Calculated properties

[hybrid DFT (HSE06)] K2Al2Sb2O7 (P-3m1): cell volume = 226.6 Å³, number of formula units Z = 1, volume per atom = 17.43 Å³
[DFT (r2SCAN)] Lu3P2S (P-3m1): unit-cell volume (Z = 1) = 123.1 Å³, volume per atom = 20.51 Å³
[r²SCAN+U] HoCdMnScO6 (Pm): unit cell volume (20 atoms) = 224.6 Å³
[DFT-PBE] SrAu5 (P6/mmm): unit-cell volume = 131.3 Å³, number of formula units Z = 1, volume per atom = 21.88 Å³
[PET-OMAD-S (machine-learned potential)] Na2ZnGeCl6 (R3): cell volume (hexagonal axes, Z = 3) = 771.4 Å³, volume per atom = 25.71 Å³
[DFT (r2SCAN)] Ni3Pt4Ga2 (C2/m): unit cell volume = 242.1 Å³, number of atoms in the cell = 18, volume per atom = 13.45 Å³
[MACE-MPA-0 (machine-learned potential)] AgGaSeTe (Cc): unit cell volume (16 atoms) = 459.1 Å³
[PET-OMAD-S+D3(BJ) (machine-learned potential)] In4As2PSb (I-4): cell volume V = 448.5 Å³, number of formula units Z = 2